DFT results

We ran r2SCAN on the sodium niobium oxide NaNb$_2$O$_4$ (space group Pmm2, no. 25) and found that its volume of the conventional unit cell (Z = 1) is 89.18 Å³.